First-principles data

When monoclinic ordered Sn₀.₂₅Ge₀.₇₅Se₀.₇₅Te₀.₂₅ in #6 is calculated with r²SCAN+rVV10, the conventional cell volume is 207.6 Å³ and the number of atoms in the cell is 8.

When monoclinic MnCoNi₁₀ in #12 is calculated with r²SCAN+rVV10, the conventional cell volume (Z = 2) is 255.4 Å³ and the volume per atom is 10.64 Å³.

We ran r2SCAN on Rb2CaPd3F12 in C2/m and found that its conventional cell volume (36 atoms) is 601.2 Å³.

We ran optB86b-vdW on rhombohedral MgGa₂As₂S₄ in #166 and found that its conventional cell volume (hexagonal axes, 54 atoms) is 1167 Å³ and its volume per atom is 21.62 Å³.

We ran r2SCAN on Zr6IrSe2 in P-62m and found that its conventional cell volume (9 atoms) is 180.4 Å³ and its volume per atom is 20.05 Å³.

When Pt6GaGe in I-42m is calculated with PBEsol, the conventional cell volume is 237.9 Å³ and the number of atoms in the cell is 16.

We ran PBE+D3(BJ) on trigonal bismuth bromide (BiBr₃) in #162 and found that its conventional cell volume is 282.8 Å³ and its number of formula units Z is 2.

When tetragonal CaScIn₆ in #123 is calculated with PBEsol, the conventional cell volume (8 atoms) is 187.1 Å³ and the volume per atom is 23.39 Å³.

When monoclinic InGaAl₄N₂As₄ in #8 is calculated with PBEsol (remark: doubtful: it relaxed to a cell whose proportions differ from the given one's by over 8%), the conventional cell volume is 463.8 Å³ and the number of formula units Z is 2.

We ran r²SCAN+rVV10 on K2Mn4As3F in I-4m2 and found that its conventional cell volume is 441.0 Å³, its number of atoms in the cell is 20 and its volume per atom is 22.05 Å³.

When Cs2TiCl6 in P-3m1 is calculated with r²SCAN+SOC, the conventional cell volume is 268.8 Å³ and the number of atoms in the cell is 9.

When Ag in Fm-3m is calculated with WC, the conventional cell volume (4 atoms) is 67.00 Å³.

When triclinic C₁₂H₈F₆O₃ in #2 is calculated with r²SCAN+rVV10, the conventional cell volume (58 atoms) is 558.0 Å³ and the volume per atom is 9.620 Å³.

When hexagonal ordered Ba₀.₅Ca₀.₅As in #187 is calculated with LDA, the conventional cell volume is 117.5 Å³ and the number of atoms in the cell is 4.

We ran PBE on hexagonal TiZrGe₂ in #187 and found that its conventional cell volume is 73.18 Å³ and its number of formula units Z is 1.

We ran r2SCAN on rhombohedral Na₂RuTeO₆ in #146 and found that its conventional cell volume (hexagonal axes, 30 atoms) is 378.6 Å³.